Simulation summary

| Formula | Space group | Case | Theory | Result |
|---|---|---|---|---|
| Ni1 Ru4 Y5 | P4/mmm, tetragonal | - | r2SCAN | bulk modulus B 112 GPa |
| Nb6 Ni1 Ru5 | C2/m, monoclinic | 99Ru Mössbauer effect | r2SCAN | site-averaged isomer shift δIS (rel. to Ru metal) 0.07 mm/s |
| Co1 Pd1 Pt4(110) slab | P4/mmm, tetragonal | 5.8 Å film | PBEsol | magnetic moment per atom 0.52 μB per atom |
| linarite (PbCu(SO4)(OH)2) | - | - | r²SCAN+rVV10 | root-mean-square displacement of lead atoms along a at 298 K 0.132 Å; u_rms(Pb) along b at 298 K 0.140 Å; u_rms of Pb along c at 298 K 0.104 Å; root-mean-square displacement of copper atoms along a at 298 K 0.097 Å; u_rms(Cu) along b at 298 K 0.084 Å; u_rms of Cu along c at 298 K 0.111 Å |
| Re3 W1 Zr2(01-15) slab | R-3m, rhombohedral | - | r2SCAN | work function Φ 4.24 eV |
| Cs2 Ni1 O12 Pu3 | P-1, triclinic | - | r²SCAN+U | formation enthalpy -2.26 eV per atom |
| C8H12IN3 | P-1, triclinic | - | r²SCAN+rVV10 shifted to the HSE06 gap | long-wavelength refractive index 1.69; optical dielectric constant 2.87; refractive index at a wavelength of 589 nm 1.72; static electronic birefringence 0.103; double refraction for 589 nm light 0.111; reciprocal dispersive power 32 |
| F3 I1 Sr2 | C2/m, monoclinic | - | r2SCAN | volume per atom 22.1 Å³ per atom |